DFT results

| Formula | Space group | Functional | Result |
|---|---|---|---|
| N₃Sc₄ | I4/mmm, no. 139 | DFT-r2SCAN | volume of the conventional unit cell (14 atoms) 183.7 Å³ |
| KPSn | P6₃mc, no. 186 | DFT-PBE | volume of the conventional unit cell 183.8 Å³; number of formula units Z 2 |
| Mg6AuAg | I4/mmm | DFT-r2SCAN | volume of the conventional unit cell (Z = 2) 317.2 Å³; volume per atom 19.82 Å³ |
| MoTi | Pmmn, no. 59 | EAM (force field) | volume of the conventional unit cell 132.1 Å³; number of formula units Z 4 |
| Sr2MgB2S6 | C2/m | PET-MAD-S 1.6 (machine-learned potential) | volume of the conventional unit cell 464.6 Å³; number of formula units Z 2 |
| beta-niobium(V) oxynitride | - | DFT-HSE06 | volume of the conventional unit cell 126.7 Å³; number of formula units Z 4 |
| WSi | Pm-3m | revPBE | volume of the conventional unit cell 28.78 Å³; number of atoms in the cell 2 |
| Sr3YMoO6 | R-3c | DFT-r2SCAN | volume of the conventional unit cell (hexagonal axes, 66 atoms) 972.8 Å³ |
| AuI₃Rb | C2/m, no. 12 | r²SCAN+rVV10 | volume of the conventional unit cell (Z = 4) 795.0 Å³ |
| BiIrTh | F4̄3m, no. 216 | PET-MAD-S 1.6+D3(BJ) (machine-learned potential) | volume of the conventional unit cell (12 atoms) 313.6 Å³ |
| SiTa | P6₃/mmc, no. 194 | optB86b-vdW | volume of the conventional unit cell 63.65 Å³; number of formula units Z 2 |
| FeGa₂Mn₅O₁₂ | Cm, no. 8 | PBE+U | volume of the conventional unit cell 414.8 Å³; number of formula units Z 2 |
| BaFeO₆Se | P312, no. 149 | mBEEF | volume of the conventional unit cell 122.0 Å³; number of atoms in the cell 9; volume per atom 13.55 Å³ |
| CdCu₂GeS₃Se | Cm, no. 8 | DFT-r2SCAN | volume of the conventional unit cell (Z = 2) 328.5 Å³ |
| LiNpCl5 | C2/c | r²SCAN+rVV10 | volume of the conventional unit cell 808.6 Å³; number of atoms in the cell 28 |
| Cd2SiO4 | I-42m | r²SCAN+D3(BJ)-ATM | volume of the conventional unit cell 212.4 Å³; number of atoms in the cell 14; volume per atom 15.17 Å³ |
| AlCo₄U | F4̄3m, no. 216 | MACE-MPA-0 (machine-learned potential) | volume of the conventional unit cell (Z = 4) 316.9 Å³; volume per atom 13.21 Å³ |
| RhSnZr₆ | Pm3̄, no. 200 | r²SCAN+D3(BJ)+SOC | volume of the conventional unit cell (Z = 1) 165.5 Å³ |
| AlRh₄Sc₂Zn | P4/mmm, no. 123 | MACE-MPA-0 (machine-learned potential) | volume of the conventional unit cell 121.2 Å³; number of formula units Z 1; volume per atom 15.15 Å³ |
| yttrium indate (YInO₃) | Pna2₁, no. 33 | DFT-PBEsol | volume of the conventional unit cell 258.9 Å³; number of atoms in the cell 20; volume per atom 12.94 Å³ |
| Cs2KScBr6 | P21/c | r²SCAN+rVV10 | volume of the conventional unit cell 732.8 Å³; number of atoms in the cell 20 |
| Be₂MgS₂Se | Cc, no. 9 | SG4 | volume of the conventional unit cell (24 atoms) 419.1 Å³ |
| Mo5RuAgAl | Pmm2 | DFT-r2SCAN | volume of the conventional unit cell (Z = 1) 122.0 Å³ |
| NaP₂S₆Sb | Pc, no. 7 | DFT-r2SCAN | volume of the conventional unit cell (20 atoms) 466.2 Å³ |